Simulation summary

Pb2TiO4 in Pnma was studied in r2SCAN, where its distance to the next valence band equals 0.00 eV.
Within r2SCAN+rVV10, the rubidium potassium gold antimonide RbKAuSb in Ama2 is found to have an electron mass (along a) of 0.22 m_e, an electron mass (along c) of 0.62 m_e and an electron mass (along b) of 0.88 m_e.
Within HSE06, the potassium lithium rhodium chloride KLiRhCl6 in P312 is found to have a sizes of the largest moments within atomic spheres (Rh) of 0.65 μB.
the calcium zinc phosphide CaZn2P2 in P-3m1 was studied in r2SCAN, where its mean longitudinal polar phonon equals 40 meV.
Within r2SCAN, the magnesium manganese protactinium oxide MgMnPa2O8 in C2 is found to have a largest spin moment within a sphere of 2.51 μB.
Within r2SCAN+rVV10, ordered Mg0.5Cd0.5Te in Pm is found to have an electrons per atom (filled shells, Cd 4d) of 10, a band centre from the valence band top (filled shells, Cd 4d) of -8.25 eV, an electrons per atom (filled shells, Te 5s) of 1.9, a band centre from the valence band top (filled shells, Te 5s) of -10.46 eV, an electrons per atom (filled shells, Te 5p) of 5.1 and a band centre from the valence band top (filled shells, Te 5p) of -1.76 eV.
Within PBEsol, Ba3MoSe6 in C2/m (remark: without LO-TO splitting) is found to have a highest zone-center phonon frequency of 225 cm⁻¹.
the (111) copper aluminate spinel surface (top layer half a plane of O, then 3 Al) was studied in r2SCAN, where its work function equals 6.65 eV.
Within v2-sregTM, the La-Y-Pt-Ga compound LaYPt4Ga4 in P4/nmm (SL with (m, n) = (2, 2)) is found to have a theoretical band gap of 0.00 eV.
GdWO4Br in P-1 was studied in r2SCAN+U (remark: the magnetic order is undecided), where its largest atomic moment equals 6.87 μB, its magnetisation equals 0.00 T and its lead of parallel spins over the best other order equals 0.0 meV per magnetic atom.
the sodium strontium aluminum fluoride NaSrAlF6 in Pna21 was studied in r2SCAN, where its hole mass (along b) equals 9.7 m_e and its hole mass (along c) equals 34 m_e.
Within r2SCAN+rVV10, ordered Rb1.5Na0.5US3 in C2/m is found to have a site moments (U) of 1.95 μB.
the (001) ordered W0.5Mo0.5O3 surface in P-1 was studied in r2SCAN+U+rVV10, where its surface ionization energy equals 8.15 eV.
Within r2SCAN+rVV10, the K-Na-Al-Bi compound K2NaAlBi2 in Ibam is found to have an electron mass (along c) of 0.11 m_e, an electron mass (along a) of 0.12 m_e and an electron mass (along b) of 0.13 m_e.
the Mg-Mn-Pt compound MgMnPt2 in Pmmm (at a pressure of 1.5 GPa) was studied in r2SCAN, where its volume equals 15.0 Å³ per atom.
Within r2SCAN, the Ta-Co-Ir-Zn compound TaCoIrZn in F-43m is found to have a mean Bader charge (Ta) of 1.45 e, a mean Bader charge (Co) of -0.16 e, a mean Bader charge (Ir) of -1.61 e and a mean Bader charge (Zn) of 0.32 e.